DFT (r2SCAN) gives Rh5Ag2 (#139) (+1% strain applied along the [001] axis) a minimum optical phonon frequency ω_min at the Γ point (imaginary modes negative) of 63.40 cm⁻¹.
DFT-PBEsol gives CdSiN2 (#122) a minimum optical phonon frequency ω_min at the Γ point (imaginary modes negative) of 124.5 cm⁻¹, a one-third of the trace of the high-frequency dielectric tensor of 5.837, a long-wavelength refractive index n∞ averaged over polarisation directions of 2.416 and a birefringence Δn (ne − no) of -0.071.
HSEsol gives MgCdSe2 (P4/mmm) a minimum optical phonon frequency ω_min at the Γ point (imaginary modes negative) of 53.33 cm⁻¹.
MACE-MPA-0 (machine-learned potential) predicts that NiTaHfSi3 (#38) has a minimum optical phonon frequency ω_min at the Γ point (imaginary modes negative) of 92.67 cm⁻¹.
DFT (r2SCAN) predicts that RuW2Ti2 (#139) has a minimum optical phonon frequency ω_min at the Γ point (imaginary modes negative) of 105.7 cm⁻¹.
DFT (LDA) predicts that β-Cu2HgI4 (I-42m) (-1.5% uniaxial strain along [001]) has a minimum optical phonon frequency ω_min at the Γ point (imaginary modes negative) of 41.01 cm⁻¹.
r2SCAN+D3(BJ)-ATM gives V2InYO8 (#82) a minimum optical phonon frequency ω_min at the Γ point (imaginary modes negative) of 136.1 cm⁻¹, a one-third of the trace of the high-frequency dielectric tensor of 4.968, a long-wavelength refractive index n∞ averaged over polarisation directions of 2.229 and a birefringence Δn (ne − no) of -0.113.
DFT (r2SCAN) predicts that zinc metagermanate ilmenite ((11-20) in-plane biaxial strain of +3%) (remark: doubtful: a label or description may not fit the structure that was computed) has a minimum optical phonon frequency ω_min at the Γ point (imaginary modes negative) of 111.3 cm⁻¹ and a one-third of the trace of the high-frequency dielectric tensor of 4.043.
DFT-PBEsol gives SrAl2Te4 (Cccm) a minimum optical phonon frequency ω_min at the Γ point (imaginary modes negative) of 36.84 cm⁻¹, a one-third of the trace of the high-frequency dielectric tensor of 7.824, an average κL at 300 K of 1.576 W/(m K), an orientation-averaged phonon thermal conductivity at 300 K for isotopically pure material of 1.589 W/(m K) and a long-wavelength refractive index n∞ averaged over polarisation directions of 2.797.
HSE06+D3 gives argon (Ar) (#223) (external pressure of 3 GPa) (remark: doubtful: two programs disagree under rVV10) a minimum optical phonon frequency ω_min at the Γ point (imaginary modes negative) of 45.04 cm⁻¹.
DFT (r2SCAN) gives tetragonal scheelite bismuth vanadate (-1% strain applied along the [001] axis) a minimum optical phonon frequency ω_min at the Γ point (imaginary modes negative) of 58.81 cm⁻¹, a one-third of the trace of the high-frequency dielectric tensor of 6.495, a long-wavelength refractive index n∞ averaged over polarisation directions of 2.549 and a birefringence Δn (ne − no) of -0.198. Experiment gives unstrained BiVO4 (phase not stated) a refractive index of 2.45 (at 670 nm, mean index).
DFT-PBEsol predicts that Sn3Si7 (I-4m2) (-1% biaxial strain in the (001) plane) has a minimum optical phonon frequency ω_min at the Γ point (imaginary modes negative) of 26.71 cm⁻¹.
DFT (r2SCAN) gives Al3MgBa (#119) (uniaxial strain ∥ [100]: +2%, transverse dimensions constant) a minimum optical phonon frequency ω_min at the Γ point (imaginary modes negative) of 106.9 cm⁻¹.
DFT-PBEsol gives AlRuBa2O6 (#225) (under +1.5% shear between [110] and [001]) (remark: not the ground state) a minimum optical phonon frequency ω_min at the Γ point (imaginary modes negative) of 133.8 cm⁻¹.
DFT-PBEsol predicts that LiTlGeF6 (P312) has a minimum optical phonon frequency ω_min at the Γ point (imaginary modes negative) of 49.64 cm⁻¹.
hybrid DFT (HSE06) predicts that Al2Ga2P3Sb (#5) (external pressure of 3 GPa) has a minimum optical phonon frequency ω_min at the Γ point (imaginary modes negative) of 93.01 cm⁻¹.
DFT-PBEsol predicts that rock-salt ZnO (Fm-3m) (+1.5% uniaxial strain along [001]) has a minimum optical phonon frequency ω_min at the Γ point (imaginary modes negative) of 179.6 cm⁻¹.
HSE12s predicts that palladium monogermanide (PdGe) (#198) (external pressure of 15 GPa) has a minimum optical phonon frequency ω_min at the Γ point (imaginary modes negative) of 66.21 cm⁻¹.
MACE-MPA-0 (machine-learned potential) predicts that NbTiP2 (#160) has a minimum optical phonon frequency ω_min at the Γ point (imaginary modes negative) of 158.2 cm⁻¹.
PET-OMat-S (machine-learned potential) predicts that ordered MoSi0.5Ge0.5 (#65) has a minimum optical phonon frequency ω_min at the Γ point (imaginary modes negative) of -164.3 cm⁻¹.
r2SCAN+D3(BJ) gives 4Hb-tantalum disulfide (#194) ((0001) in-plane biaxial strain of -0.5%) a minimum optical phonon frequency ω_min at the Γ point (imaginary modes negative) of 19.47 cm⁻¹.
DFT (r2SCAN) gives B1 titanium carbide (+0.5% strain applied along the [110] axis) a minimum optical phonon frequency ω_min at the Γ point (imaginary modes negative) of 504.3 cm⁻¹.
DFT (r2SCAN) predicts that Al2GaIn2P5 (#160) has a minimum optical phonon frequency ω_min at the Γ point (imaginary modes negative) of 46.05 cm⁻¹, an average κL at 300 K of 33.03 W/(m K), a κL perpendicular to c at 300 K of 40.05 W/(m K), a c-axis lattice thermal conductivity at 300 K of 18.99 W/(m K) and an orientation-averaged phonon thermal conductivity at 300 K for isotopically pure material of 33.40 W/(m K).
DFT-PBEsol gives SnAlTa6 (#200) a minimum optical phonon frequency ω_min at the Γ point (imaginary modes negative) of -68.64 cm⁻¹.
r2SCAN+SOC predicts that GaY (#63) has a minimum optical phonon frequency ω_min at the Γ point (imaginary modes negative) of 100.7 cm⁻¹.
rVV10+U gives cubic LaFeO3 (Pm-3m) a minimum optical phonon frequency ω_min at the Γ point (imaginary modes negative) of -69.90 cm⁻¹.
DFT (r2SCAN) predicts that Cu4SiGeTe6 (Cm) has a minimum optical phonon frequency ω_min at the Γ point (imaginary modes negative) of 43.17 cm⁻¹.
DFT (r2SCAN) gives Cd2MgS2Se (#119) ((001) in-plane biaxial strain of +1.6%) a minimum optical phonon frequency ω_min at the Γ point (imaginary modes negative) of 47.59 cm⁻¹, an average κL at 300 K of 7.265 W/(m K), a κL perpendicular to c at 300 K of 8.155 W/(m K) and an orientation-averaged phonon thermal conductivity at 300 K for isotopically pure material of 7.444 W/(m K).
AM05 predicts that RhMgNaH6 (#216) has a minimum optical phonon frequency ω_min at the Γ point (imaginary modes negative) of 142.8 cm⁻¹, a one-third of the trace of the high-frequency dielectric tensor of 4.659, a long-wavelength refractive index n∞ averaged over polarisation directions of 2.158 and a birefringence Δn (ne − no) of 0.000.
DFT (r2SCAN) predicts that Ga2Al3P2Bi3 (#160) has a minimum optical phonon frequency ω_min at the Γ point (imaginary modes negative) of 27.52 cm⁻¹, an average κL at 300 K of 12.42 W/(m K), a κL perpendicular to c at 300 K of 14.77 W/(m K) and an orientation-averaged phonon thermal conductivity at 300 K for isotopically pure material of 12.47 W/(m K).
r2SCAN+D3(BJ) predicts that cubic strontium chloride (-0.8% strain applied along the [110] axis) has a minimum optical phonon frequency ω_min at the Γ point (imaginary modes negative) of 143.4 cm⁻¹.
DFT-PBEsol predicts that NbNaF3 (#74) has a minimum optical phonon frequency ω_min at the Γ point (imaginary modes negative) of -215.6 cm⁻¹.